DFT results

crystal, space group, system, theory, out-of-plane strain normal to (0001) [%]
trigonal Sc2GaN3, P-3m1, +1% (0001) biaxial strain, r²SCAN, -0.440
rhombohedral In2B2Al3As7, R3m, -2% (0001) biaxial strain, r²SCAN, 0.949